Compound & Space group & Method & Hole mass (in the ab plane) [m_e] & Hole mass (along c) [m_e] \\
\hline
Bi1 Mg1 O6 Sc2 & No. 146 & r2SCAN & 9.1 & 24 \\